Within HSE06, Hf₃NbO₈ in Cmmm is found to have a density of states within about 0.4 eV of the Fermi energy of 0.253 states/eV per atom.

Within PBEsol, NiPd₇B₄ in Cm (uniaxial strain ∥ [001]: -2.4%) is found to have a density of states within about 0.4 eV of the Fermi energy of 0.287 states/eV per atom, an E(ε) − E(0) of 4.790 meV/atom and a uniaxial stress (+ tensile, − compressive) of -5.270 GPa.

Within HSE06, Y₃HfAl₈ in P3m1 is found to have a density of states within about 0.4 eV of the Fermi energy of 0.387 states/eV per atom.

Within PBEsol, CrAu3 in I4/mmm is found to have a density of states within about 0.4 eV of the Fermi energy of 0.342 states/eV per atom and a maximum local spin moment of 3.607 Bohr magnetons.

Au₂GaTe₃ in Cc was studied in PBEsol, where its density of states within about 0.4 eV of the Fermi energy equals 0.374 states/eV per atom.

A neutral zirconium-on-palladium antisite (next to 8 Pd and 4 Zr) in ZrPd₆Bi in P4/mmm (32 atoms per supercell) was studied in HISS, where its density of states within about 0.4 eV of the Fermi energy equals 0.399 states/eV per atom.

Sb₃TeS in P2/m (superlattice with 1/1 periodicity) was studied in SCAN+rVV10, where its density of states within about 0.4 eV of the Fermi energy equals 0.414 states/eV per atom.

Ti5Si4 in P41212 was studied in r²SCAN+D3(BJ)-ATM, where its density of states within about 0.4 eV of the Fermi energy equals 0.590 states/eV per atom.